Computed values

## CdZnSeS (P3m1)
r²SCAN results
largest Pockels coefficient: 4.07 pm/V
largest n3r: 62.4 pm/V
largest n3r over the permittivity along the field: 6.55 pm/V